Q: What does PET-OMAD-S (machine-learned potential) give for Ca3PdCu in P21/m?
A: The volume of the unit cell (10 atoms) is 249.9 Å³ and the volume per atom is 24.99 Å³.

Task: estimate the GGA-PBE result for YGa4N5 in Immm.
Answer: volume of the unit cell (Z = 2) 217.7 Å³

Task: estimate the GGA-PBEsol result for ordered PbZr0.5Ti0.5O3 in P4mm.
Answer: volume of the unit cell 134.2 Å³ and number of atoms in the cell 10

Q: What does MACE-MPA-0 (machine-learned potential) give for IrCo2Pd2 in P4/n?
A: The volume of the unit cell (20 atoms) is 270.6 Å³.

Q: What does r²SCAN give for Ni7Cu3 in C2/m?
A: The volume of the unit cell (20 atoms) is 214.9 Å³.

Task: estimate the MACE-MPA-0 (machine-learned potential) result for Zr4Si3GeTe2Se2 in Fmm2 (remark: doubtful: it relaxed to a cell whose proportions differ from the given one's by over 8%).
Answer: volume of the unit cell 961.8 Å³ and number of formula units Z 4

Q: What does PET-OMat-S (machine-learned potential) give for In3GaAl2N6 in P3m1?
A: The volume of the unit cell is 161.7 Å³, the number of atoms in the cell is 12 and the volume per atom is 13.48 Å³.

Q: What does r²SCAN give for K4Mg25 in I-43m?
A: The volume of the unit cell is 1550 Å³ and the number of atoms in the cell is 58.

Task: estimate the r²SCAN+SOC result for TaPt in Pmma.
Answer: volume of the unit cell (4 atoms) 64.62 Å³

Task: estimate the GGA-PBEsol result for SnPb3Se4 in Pm-3m.
Answer: volume of the unit cell 222.5 Å³ and number of formula units Z 1

Q: What does HSE06+D3(BJ) give for ordered Sc2S0.5Se1.5Te in R3m?
A: The volume of the unit cell (hexagonal axes) is 722.1 Å³ and the number of atoms in the cell is 30.

Q: What does HSE06+D3 give for Na9H4F5 in Immm?
A: The volume of the unit cell is 434.9 Å³ and the number of formula units Z is 2.

Task: estimate the PET-OMat-S (machine-learned potential) result for WCu in Cmme.
Answer: volume of the unit cell (8 atoms) 114.4 Å³

Q: What does rigid-ion Morse (force field) give for Ba2ZrTiO6 in Fm-3m?
A: The volume of the unit cell is 548.4 Å³, the number of formula units Z is 4 and the volume per atom is 13.71 Å³.

Q: What does SevenNet-l3i5 (machine-learned potential) give for Nb2C in P-3m1?
A: The volume of the unit cell is 42.93 Å³ and the number of atoms in the cell is 3.

Task: estimate the r²SCAN+rVV10 result for HgSb4S8 in C2/c.
Answer: volume of the unit cell 2505 Å³, number of atoms in the cell 104 and volume per atom 24.09 Å³

Q: What does LDA give for bcc Li?
A: The volume of the unit cell (2 atoms) is 38.41 Å³ and the volume per atom is 19.21 Å³.

Task: estimate the rev-vdW-DF2 result for LiBH4 in P42/mnm.
Answer: volume of the unit cell 191.5 Å³, number of atoms in the cell 24 and volume per atom 7.980 Å³

Q: What does r²SCAN+rVV10 give for K2P3 in Fmmm?
A: The volume of the unit cell is 1119 Å³, the number of formula units Z is 8 and the volume per atom is 27.97 Å³.

Task: estimate the vdW-DF3-opt1 result for ZrCuGe2 in P4/nmm.
Answer: volume of the unit cell 129.5 Å³ and number of atoms in the cell 8

Task: estimate the GGA-PBEsol result for (CH8N5)(C4N5) in P21.
Answer: volume of the unit cell 508.3 Å³, number of formula units Z 2 and volume per atom 11.05 Å³

Q: What does GGA-PBE give for Ru2CoNiSi8 in C2/m?
A: The volume of the unit cell (Z = 2) is 336.3 Å³.

Q: What does optPBE-vdW give for PbSiO3 in Pm-3m?
A: The volume of the unit cell is 52.93 Å³ and the number of formula units Z is 1.

Task: estimate the GGA-PBEsol result for Na2PdC2 in P-3m1.
Answer: volume of the unit cell (5 atoms) 89.72 Å³

Q: What does r²SCAN give for TiCoRuGa in F-43m?
A: The volume of the unit cell is 207.5 Å³, the number of formula units Z is 4 and the volume per atom is 12.97 Å³.

Q: What does SCAN give for downeyite (SeO2)?
A: The volume of the unit cell (Z = 8) is 357.6 Å³.

Q: What does HSE give for Cd3ZnTe4 in Pmm2?
A: The volume of the unit cell is 269.2 Å³, the number of atoms in the cell is 8 and the volume per atom is 33.65 Å³.

Task: estimate the PET-OMat-S (machine-learned potential) result for Ag12In3Au in Im-3m.
Answer: volume of the unit cell (Z = 2) 599.0 Å³

Q: What does SCAN give for Mn2CoInN in P4/mmm (remark: doubtful)?
A: The volume of the unit cell (Z = 1) is 62.81 Å³ and the volume per atom is 12.56 Å³.

Task: estimate the GGA-PBEsol result for RbY2TlSe4 in P-6m2.
Answer: volume of the unit cell 229.3 Å³ and number of atoms in the cell 8

Q: What does HSE give for LaFeGa5 in P4/mmm (remark: not the ground state; doubtful)?
A: The volume of the unit cell is 129.9 Å³ and the number of atoms in the cell is 7.

Task: estimate the r²SCAN result for Ta2VCo20B6 in Fm-3m.
Answer: volume of the unit cell (116 atoms) 1145 Å³